According to r2SCAN, Sc5ZnAl4 (P4/mmm, No. 123) has a n(Sc 3d) per atom summed over filled states of 2.0, an occupied Sc 3d band center relative to the Fermi level of -1.78 eV, a n(Zn 3d) per atom summed over filled states of 9.9, an occupied Zn 3d band center relative to the Fermi level of -7.28 eV, a n(Al 3p) per atom summed over filled states of 2.4 and an occupied Al 3p band center relative to the Fermi level of -2.65 eV.

According to r²SCAN shifted to the HSE06 gap, Tl3AsO4 (P63, No. 173) has a long-wavelength limit of the optical refractive index n∞ of 2.08, an electronic part of the relative permittivity (εel) of 4.32, a refractive index n (λ = 589 nm) of 2.17, a Δn (long-wavelength limit) of 0.024, a Δn(589 nm) of 0.035 and an Abbe number of 15.

According to PBEsol+DMFT, fcc Fe (Fm-3m) (-0.5% uniaxial strain along [110]) has a maximum PM-phase persistent d-shell moment of 1.798 μ_B, a largest equal-time local magnetic moment of any d shell of 2.411 μ_B and a quasiparticle mass enhancement of 4.491.

According to r2SCAN, LaAuN (I4/mmm) has a bulk modulus of 92 GPa.

According to r2SCAN, Sb on Ga's site in amorphous Ga2O3 (mean over sites) (remark: the same calculation in HSE06 failed its lab check; a learned potential made the glass) has an E(2+/1+) - E_VBM of 2.07 eV, an E(1+/0) - E_VBM of 1.42 eV, an E(0/1−) - E_VBM of 3.69 eV and an E(2+/0) - E_VBM of 1.74 eV.

At the r2SCAN level, YCo2Al3 (P6/mmm, No. 191) shows an elastic modulus c11 of 202 GPa, an elastic modulus c12 of 61.9 GPa, an elastic modulus c13 of 70.4 GPa, an elastic modulus c33 of 240 GPa and an elastic modulus c44 of 78.0 GPa.

According to r²SCAN+rVV10 shifted to the HSE06 gap, RbNaCdTe2 (I-4m2, No. 119) has an ordinary refractive index at 589 nm of 2.69 and an index of refraction along c at a wavelength of 589 nm of 2.84.

According to r2SCAN, a (0001)-oriented Sc8C4N surface (R-3m, No. 166) (top layer 3 Sc, then Sc and, on the other side, top layer N, then 3 Sc) has an average surface energy of the two slab faces of 1.42 J/m² and a half the trace of the mean surface stress tensor (tensile positive) of -1.1 N/m.

At the r²SCAN+rVV10 level, K4CdBr6 (R-3c, No. 167) shows an E above hull of 0.0 meV per atom, an atomization energy per atom of 3.00 eV per atom and a ρ of 3.50 g/cc.

According to r2SCAN, Mg6GaSi (Amm2) has a wavelength of the dip in reflectivity of 630 nm and a R_min at the reflectivity dip of 68 %.

At the r²SCAN+rVV10 level, K2Sc2UTe6 (C2/m, No. 12) shows a magnetic moment per atom of 0.00 μB per atom.

According to PBEsol, Ca6Bi2O (Fm-3m, No. 225) has a V/N of 26.7 Å³/atom.

At the r²SCAN+rVV10 level, Ag2FeSnSe4 (Pmn21, No. 31) shows a bulk modulus of 53 GPa.

At the r2SCAN level, CaMg2In8 (C2/m) shows a mean Bader atomic volume of calcium of 14.9 Å³, a mean Bader atomic volume of magnesium of 8.7 Å³ and a mean Bader atomic volume of indium of 30.3 Å³.

At the HSE06 level, AgPSe3 (C2/m, No. 12) shows a calculated band-gap energy of 1.53 eV.

According to r2SCAN, Zr3PN6 (Cmc21) has an ε2 at 0.5 eV excluding the intraband (Drude) term of 6.9, an ε2 at 0.75 eV excluding the intraband (Drude) term of 4.2, an ε2 at 1 eV excluding the intraband (Drude) term of 4.0, an ε2 at 1.25 eV excluding the intraband (Drude) term of 3.4, an ε2 at 1.5 eV excluding the intraband (Drude) term of 2.5 and an ε2 at 2 eV excluding the intraband (Drude) term of 1.7.